First-principles data

PET-OMat-S (machine-learned potential) run on Au₅Zn₄Si (space group No. 123) finished: unit cell volume (Z = 1) = 163.6 Å³
GGA-PBEsol run on KCu4Te2S (space group P4/mmm) finished: unit cell volume = 162.7 Å³, number of formula units Z = 1
GGA-PBE run on Ag7MnAs4 (space group P-42m) finished: unit cell volume (Z = 1) = 252.3 Å³
r²SCAN run on Zr2CrPt (space group Cmmm) finished: unit cell volume (8 atoms) = 142.4 Å³
r²SCAN run on In₄AlAs₅ (space group No. 160) finished: unit cell volume (hexagonal axes, 30 atoms) = 819.4 Å³
GGA-PBE run on Ga₂TeS (space group No. 166) finished: unit cell volume (hexagonal axes, 12 atoms) = 265.4 Å³, volume per atom = 22.11 Å³
SG4 run on Ge₇C₃ (space group No. 44) finished: unit cell volume = 311.8 Å³, number of formula units Z = 2
GGA-PBEsol run on AgSc₂AsSe₂ (space group No. 119) finished: unit cell volume = 321.9 Å³, number of atoms in the cell = 12, volume per atom = 26.83 Å³
MACE-MPA-0 (machine-learned potential) run on HfTiP (space group No. 129) finished: unit cell volume = 95.72 Å³, number of atoms in the cell = 6
GGA-PBEsol run on tantalum diphosphide (TaP₂) (space group No. 12) finished: unit cell volume = 186.9 Å³, number of atoms in the cell = 12
GGA-PBEsol run on Zr₂GeO₆ (space group No. 139) finished: unit cell volume (18 atoms) = 186.3 Å³
r2SCAN+rVV10 run on NaLiBi₂ (space group No. 225) finished: unit cell volume (16 atoms) = 402.6 Å³
HSE run on SrPdAs (space group No. 187) finished: unit cell volume (Z = 1) = 71.02 Å³
SOGGA run on BaAgBr₆ (space group No. 166) finished: unit cell volume (hexagonal axes) = 713.6 Å³, number of atoms in the cell = 24, volume per atom = 29.73 Å³
PET-OMat-S (machine-learned potential) run on K2YBiSe3S (space group Pm) finished: unit cell volume = 237.2 Å³, number of formula units Z = 1
OFR2 run on triiron aluminide (Fe₃Al) (space group No. 225) finished: unit cell volume = 184.5 Å³, number of formula units Z = 4